First-principles data

formula  space group  system  theory  remark  result
LiCl·H2O  Cmcm  holes  r2SCAN with spin–orbit coupling  -  highest power factor over relaxation time (300 K) 26 ×10¹⁰ W/(m K² s); highest power factor over relaxation time (600 K) 41 ×10¹⁰ W/(m K² s); highest power factor over relaxation time (900 K) 45 ×10¹⁰ W/(m K² s)
Mg2HfTiN4  P2/m  holes  r2SCAN with spin–orbit coupling  The undoped crystal's own electrons and holes change the coefficient by 10 μV/K or more up to 10¹⁸ per cm³ at 900 K, and the second set's often at heavier doping and lower temperature too. Those values hang on the gap, and on giving electrons and holes the same relaxation time. r2SCAN usually makes a gap too narrow. HSE06 gives these bands a gap of 1.54 eV  highest power factor over relaxation time (300 K) 15 ×10¹⁰ W/(m K² s); highest power factor over relaxation time (600 K) 44 ×10¹⁰ W/(m K² s); highest power factor over relaxation time (900 K) 74 ×10¹⁰ W/(m K² s)
monoclinic Zn2VO3(PO4)  Cm  n-type carriers  HSE06 with spin–orbit coupling  The electrons are so heavy that they may hop rather than move in bands, which the calculation assumes  highest power factor over relaxation time (300 K) 8.6 ×10¹⁰ W/(m K² s); highest power factor over relaxation time (600 K) 15 ×10¹⁰ W/(m K² s); highest power factor over relaxation time (900 K) 16 ×10¹⁰ W/(m K² s)
Cu2HgSiTe2S2  C2  electrons  r2SCAN with spin–orbit coupling  The undoped crystal's own electrons and holes change the coefficient by 10 μV/K or more up to 10¹⁸ per cm³ at 600 K and up to 10¹⁹ at 900 K, and the second set's often at heavier doping and lower temperature too. Those values hang on the gap, and on giving electrons and holes the same relaxation time. r2SCAN usually makes a gap too narrow. HSE06 gives these bands a gap of 0.96 eV  highest power factor over relaxation time (300 K) 4.8 ×10¹⁰ W/(m K² s); highest power factor over relaxation time (600 K) 16 ×10¹⁰ W/(m K² s); highest power factor over relaxation time (900 K) 31 ×10¹⁰ W/(m K² s)
orthorhombic CsH2AsO4  -  hole carriers  HSE06 with spin–orbit coupling  The holes are so heavy that they may hop rather than move in bands, which the calculation assumes  highest power factor over relaxation time (300 K) 6.3 ×10¹⁰ W/(m K² s); highest power factor over relaxation time (600 K) 7.0 ×10¹⁰ W/(m K² s); highest power factor over relaxation time (900 K) 6.6 ×10¹⁰ W/(m K² s)
orthorhombic BaLaCuTe2Se  Cmcm  n-type carriers  HSE06 with spin–orbit coupling  -  highest power factor over relaxation time (300 K) 3.1 ×10¹⁰ W/(m K² s); highest power factor over relaxation time (600 K) 8.6 ×10¹⁰ W/(m K² s); highest power factor over relaxation time (900 K) 15 ×10¹⁰ W/(m K² s)
Sr4SbAsO  I4mm  electrons  r2SCAN with spin–orbit coupling  -  highest power factor over relaxation time (with a coefficient of at least 100 microvolt per K, 900 K) 13 ×10¹⁰ W/(m K² s)
monoclinic Pb2O(SO4)  C2/m  n-type carriers  HSE06 with spin–orbit coupling  -  highest power factor over relaxation time (300 K) 3.9 ×10¹⁰ W/(m K² s); highest power factor over relaxation time (600 K) 10 ×10¹⁰ W/(m K² s); highest power factor over relaxation time (900 K) 16 ×10¹⁰ W/(m K² s)
rhombohedral ordered SrSe0.5S0.5  R-3m  hole carriers  HSE06 with spin–orbit coupling  -  highest power factor over relaxation time (300 K) 5.8 ×10¹⁰ W/(m K² s); highest power factor over relaxation time (600 K) 18 ×10¹⁰ W/(m K² s); highest power factor over relaxation time (900 K) 35 ×10¹⁰ W/(m K² s)
MgBe2As2  P-3m1  holes  r2SCAN with spin–orbit coupling  The undoped crystal's own electrons and holes change the coefficient by 10 μV/K or more up to 10¹⁸ per cm³ at 900 K, and the second set's often at heavier doping and lower temperature too. Those values hang on the gap, and on giving electrons and holes the same relaxation time. r2SCAN usually makes a gap too narrow. HSE06 gives these bands a gap of 0.84 eV  highest power factor over relaxation time (with a coefficient of at least 100 microvolt per K, 300 K) 3.1 ×10¹⁰ W/(m K² s); highest power factor over relaxation time (with a coefficient of at least 100 microvolt per K, 600 K) 17 ×10¹⁰ W/(m K² s); highest power factor over relaxation time (with a coefficient of at least 100 microvolt per K, 900 K) 36 ×10¹⁰ W/(m K² s)
trigonal Er2O2(CN2)  P-3m1  n-type carriers  r2SCAN with spin–orbit coupling  -  highest power factor over relaxation time (with a coefficient of at least 100 microvolt per K, 300 K) 3.7 ×10¹⁰ W/(m K² s); highest power factor over relaxation time (with a coefficient of at least 100 microvolt per K, 600 K) 11 ×10¹⁰ W/(m K² s)
orthorhombic ZnInAlF6  Imma  hole carriers  HSE06 with spin–orbit coupling  The holes are so heavy that they may hop rather than move in bands, which the calculation assumes  highest power factor over relaxation time (300 K) 11 ×10¹⁰ W/(m K² s); highest power factor over relaxation time (600 K) 13 ×10¹⁰ W/(m K² s); highest power factor over relaxation time (900 K) 14 ×10¹⁰ W/(m K² s)
tetragonal ordered GaSb0.75As0.25  I-42m  hole carriers  HSE06 with spin–orbit coupling  -  highest power factor over relaxation time (300 K) 4.4 ×10¹⁰ W/(m K² s); highest power factor over relaxation time (600 K) 16 ×10¹⁰ W/(m K² s); highest power factor over relaxation time (900 K) 35 ×10¹⁰ W/(m K² s)
tetragonal AgIn3P2Se2  P-4m2  n-type carriers  r2SCAN with spin–orbit coupling  The undoped crystal's own electrons and holes change the coefficient by 10 μV/K or more up to 10¹⁸ per cm³ at 900 K, and the second set's often at heavier doping and lower temperature too. Those values hang on the gap, and on giving electrons and holes the same relaxation time. r2SCAN usually makes a gap too narrow. HSE06 gives these bands a gap of 0.92 eV  highest power factor over relaxation time (300 K) 0.98 ×10¹⁰ W/(m K² s); highest power factor over relaxation time (600 K) 2.8 ×10¹⁰ W/(m K² s); highest power factor over relaxation time (900 K) 5.1 ×10¹⁰ W/(m K² s)
tetragonal LaYZn2As2O2  P4mm  n-type carriers  HSE06 with spin–orbit coupling  -  highest power factor over relaxation time (with a coefficient of at least 100 microvolt per K, 300 K) 7.3 ×10¹⁰ W/(m K² s)
orthorhombic Cu2GeO3  Imm2  hole carriers  r2SCAN with spin–orbit coupling  The undoped crystal's own electrons and holes change the coefficient by 10 μV/K or more up to 10²⁰ per cm³ at 300 K, up to 10²¹ at 600 K and up to 10²¹ at 900 K, and the second set's often at heavier doping and lower temperature too. Those values, of which some even have their sign reversed, hang on the gap, and on giving electrons and holes the same relaxation time. r2SCAN can close a real gap. HSE06 gives these bands a gap of 1.30 eV  highest power factor over relaxation time (300 K) 8.3 ×10¹⁰ W/(m K² s); highest power factor over relaxation time (600 K) 13 ×10¹⁰ W/(m K² s); highest power factor over relaxation time (900 K) 4.3 ×10¹⁰ W/(m K² s)
cubic ordered CdTe0.25Se0.75  P-43m  n-type carriers  r2SCAN with spin–orbit coupling  -  highest power factor over relaxation time (300 K) 1.2 ×10¹⁰ W/(m K² s); highest power factor over relaxation time (600 K) 3.2 ×10¹⁰ W/(m K² s); highest power factor over relaxation time (900 K) 5.9 ×10¹⁰ W/(m K² s)
Ge4Se3S  Pmn21  electrons  HSE06 with spin–orbit coupling  -  highest power factor over relaxation time (with a coefficient of at least 100 microvolt per K, 300 K) 14 ×10¹⁰ W/(m K² s)
orthorhombic BaSrMgSb2  Cmc21  hole carriers  r2SCAN with spin–orbit coupling  The undoped crystal's own electrons and holes change the coefficient by 10 μV/K or more up to 10¹⁸ per cm³ at 900 K, and the second set's often at heavier doping and lower temperature too. Those values hang on the gap, and on giving electrons and holes the same relaxation time. r2SCAN usually makes a gap too narrow. HSE06 gives these bands a gap of 0.86 eV  highest power factor over relaxation time (300 K) 4.1 ×10¹⁰ W/(m K² s); highest power factor over relaxation time (600 K) 12 ×10¹⁰ W/(m K² s); highest power factor over relaxation time (900 K) 20 ×10¹⁰ W/(m K² s)
CsMgH3  R-3m  holes  HSE06 with spin–orbit coupling  -  highest power factor over relaxation time (300 K) 18 ×10¹⁰ W/(m K² s); highest power factor over relaxation time (600 K) 37 ×10¹⁰ W/(m K² s); highest power factor over relaxation time (900 K) 47 ×10¹⁰ W/(m K² s)
half-Heusler LiAlGe  -  hole carriers  r2SCAN with spin–orbit coupling  The undoped crystal's own electrons and holes change the coefficient by 10 μV/K or more up to 10¹⁸ per cm³ at 300 K, up to 10¹⁹ at 600 K and up to 10²⁰ at 900 K, and the second set's often at heavier doping and lower temperature too. Those values hang on the gap, and on giving electrons and holes the same relaxation time. r2SCAN usually makes a gap too narrow. HSE06 gives these bands a gap of 0.35 eV  highest power factor over relaxation time (with a coefficient of at least 100 microvolt per K, 300 K) 11 ×10¹⁰ W/(m K² s)
lacroixite (NaAl(PO4)F)  -  hole carriers  HSE06 with spin–orbit coupling  -  highest power factor over relaxation time (300 K) 10 ×10¹⁰ W/(m K² s); highest power factor over relaxation time (600 K) 18 ×10¹⁰ W/(m K² s); highest power factor over relaxation time (900 K) 21 ×10¹⁰ W/(m K² s)
rhombohedral CdInSbSe  R3m  hole carriers  r2SCAN with spin–orbit coupling  The undoped crystal's own electrons and holes change the coefficient by 10 μV/K or more up to 10¹⁸ per cm³ at 300 K, up to 10¹⁹ at 600 K and up to 10²⁰ at 900 K, and the second set's often at heavier doping and lower temperature too. Those values, of which some even have their sign reversed, hang on the gap, and on giving electrons and holes the same relaxation time. r2SCAN usually makes a gap too narrow. HSE06 gives these bands a gap of 0.18 eV  highest power factor over relaxation time (with a coefficient of at least 100 microvolt per K, 900 K) 15 ×10¹⁰ W/(m K² s)
barite-type RbClO4  -  n-type carriers  HSE06 with spin–orbit coupling  -  highest power factor over relaxation time (600 K) 8.4 ×10¹⁰ W/(m K² s); highest power factor over relaxation time (900 K) 15 ×10¹⁰ W/(m K² s)
rhombohedral InGaAsP  R3m  n-type carriers  HSE06 with spin–orbit coupling  -  highest power factor over relaxation time (with a coefficient of at least 100 microvolt per K, 300 K) 1.1 ×10¹⁰ W/(m K² s); highest power factor over relaxation time (with a coefficient of at least 100 microvolt per K, 600 K) 3.3 ×10¹⁰ W/(m K² s); highest power factor over relaxation time (with a coefficient of at least 100 microvolt per K, 900 K) 11 ×10¹⁰ W/(m K² s)
tetragonal Ag3SbSe4  I-42m  n-type carriers  r2SCAN with spin–orbit coupling  The undoped crystal's own electrons and holes change the coefficient by 10 μV/K or more up to 10¹⁸ per cm³ at 300 K, up to 10¹⁹ at 600 K and up to 10²⁰ at 900 K, and the second set's often at heavier doping and lower temperature too. Those values hang on the gap, and on giving electrons and holes the same relaxation time. r2SCAN can close a real gap. HSE06 gives these bands a gap of 0.45 eV  highest power factor over relaxation time (300 K) 4.1 ×10¹⁰ W/(m K² s); highest power factor over relaxation time (600 K) 13 ×10¹⁰ W/(m K² s); highest power factor over relaxation time (900 K) 23 ×10¹⁰ W/(m K² s)
trigonal Sm2O2(CN2)  P-3m1  n-type carriers  hybrid DFT (HSE06)  -  highest power factor over relaxation time (300 K) 10 ×10¹⁰ W/(m K² s); highest power factor over relaxation time (600 K) 27 ×10¹⁰ W/(m K² s); highest power factor over relaxation time (900 K) 41 ×10¹⁰ W/(m K² s)
Ag2HgSnTe2Se2  C2  holes  r2SCAN with spin–orbit coupling  The undoped crystal's own electrons and holes change the coefficient by 10 μV/K or more up to 10¹⁹ per cm³ at 300 K, up to 10¹⁹ at 600 K and up to 10²⁰ at 900 K, and the second set's often at heavier doping and lower temperature too. Those values, of which some even have their sign reversed, hang on the gap, and on giving electrons and holes the same relaxation time. r2SCAN usually makes a gap too narrow. HSE06 gives these bands a gap of 0.32 eV  highest power factor over relaxation time (with a coefficient of at least 100 microvolt per K, 300 K) 6.1 ×10¹⁰ W/(m K² s); highest power factor over relaxation time (with a coefficient of at least 100 microvolt per K, 600 K) 28 ×10¹⁰ W/(m K² s)
pyrochlore Y2Ti2O7  -  n-type carriers  HSE06 with spin–orbit coupling  -  highest power factor over relaxation time (300 K) 9.3 ×10¹⁰ W/(m K² s); highest power factor over relaxation time (600 K) 26 ×10¹⁰ W/(m K² s); highest power factor over relaxation time (900 K) 36 ×10¹⁰ W/(m K² s)
orthorhombic GaGeF5  Immm  n-type carriers  r2SCAN with spin–orbit coupling  -  highest power factor over relaxation time (300 K) 9.4 ×10¹⁰ W/(m K² s); highest power factor over relaxation time (600 K) 24 ×10¹⁰ W/(m K² s); highest power factor over relaxation time (900 K) 38 ×10¹⁰ W/(m K² s)
orthorhombic Cu2ZnSnSe2S2  Fmm2  n-type carriers  HSE06 with spin–orbit coupling  -  highest power factor over relaxation time (300 K) 3.4 ×10¹⁰ W/(m K² s); highest power factor over relaxation time (600 K) 11 ×10¹⁰ W/(m K² s); highest power factor over relaxation time (900 K) 22 ×10¹⁰ W/(m K² s)
tetragonal PrBi2O4Br  P4/mmm  hole carriers  r2SCAN with spin–orbit coupling  -  highest power factor over relaxation time (300 K) 12 ×10¹⁰ W/(m K² s); highest power factor over relaxation time (600 K) 35 ×10¹⁰ W/(m K² s); highest power factor over relaxation time (900 K) 51 ×10¹⁰ W/(m K² s)